First-principles data

As2 S2 Se1 (R3̄m) was studied in r2SCAN + spin-orbit coupling (remark: The undoped crystal's own electrons and holes change the coefficient by 10 μV/K or more up to 10¹⁹ per cm³ at 900 K, and the second set's often at heavier doping and lower temperature too. Those values hang on the gap, and on giving electrons and holes the same relaxation time. r2SCAN usually makes a gap too narrow. HSE06 gives these bands a gap of 1.16 eV), where its intrinsic Seebeck coefficient at 600 K with DOS scattering equals -582 μV/K and its intrinsic Seebeck coefficient at 900 K with DOS scattering equals -370 μV/K. KC3O4N3 (C2/m) was studied in HSE06 + spin-orbit coupling, where its intrinsic Seebeck coefficient at 900 K with DOS scattering equals 420 μV/K. Cd4Te3Se (P-43m) was studied in HSE06 + spin-orbit coupling, where its intrinsic Seebeck coefficient at 600 K with DOS scattering equals -976 μV/K and its intrinsic Seebeck coefficient at 900 K with DOS scattering equals -650 μV/K. Within r2SCAN + spin-orbit coupling, sulphotsumoite (Bi₃Te₂S) (remark: The undoped crystal's own electrons and holes change the coefficient by 10 μV/K or more up to 10¹⁹ per cm³ at 300 K, up to 10²⁰ at 600 K and up to 10²⁰ at 900 K, and the second set's often at heavier doping and lower temperature too. Those values hang on the gap, and on giving electrons and holes the same relaxation time. r2SCAN usually makes a gap too narrow. HSE06 gives these bands a gap of 0.04 eV) is found to have an intrinsic Seebeck coefficient at 300 K with DOS scattering of 94 μV/K and an intrinsic Seebeck coefficient at 600 K with DOS scattering of 48 μV/K. Ba2 Mg1 P2 (Ibam) was studied in r2SCAN + spin-orbit coupling (remark: The undoped crystal's own electrons and holes change the coefficient by 10 μV/K or more up to 10¹⁸ per cm³ at 900 K, and the second set's often at heavier doping and lower temperature too. Those values hang on the gap, and on giving electrons and holes the same relaxation time. r2SCAN usually makes a gap too narrow. HSE06 gives these bands a gap of 1.27 eV), where its intrinsic Seebeck coefficient at 600 K with DOS scattering equals -399 μV/K and its intrinsic Seebeck coefficient at 900 K with DOS scattering equals -372 μV/K. YBiSe3 (P21/m) was studied in HSE06 + spin-orbit coupling, where its intrinsic Seebeck coefficient at 600 K with DOS scattering equals -240 μV/K and its intrinsic Seebeck coefficient at 900 K with DOS scattering equals -150 μV/K. rhenium nitride tetrachloride (ReNCl₄) (I4) was studied in HSE06 + spin-orbit coupling, where its intrinsic Seebeck coefficient at 900 K with DOS scattering equals -663 μV/K. Ag2 Mg1 Se4 Si1 (I4̄2m) was studied in r2SCAN + spin-orbit coupling, where its intrinsic Seebeck coefficient at 900 K with DOS scattering equals -672 μV/K.